Calculated properties

Ca<sub>4</sub>AgPd<sub>3</sub>Zn<sub>2</sub> (C2, no. 5) | SG4 | formation energy -0.52 eV per atom
MnPO4 (Pnma), P 2p3/2 core level | r2SCAN+U | binding energy from the valence band top 132.97 eV
Cs<sub>2</sub>SnTe<sub>3</sub> (Pbca, no. 61) | HSE06 | calculated least direct gap 1.47 eV
ordered BaSn<sub>0.5</sub>Ge<sub>1.5</sub> (Fmmm, no. 69) | r²SCAN | mean interband ε2 from 800 to 2500 nm 23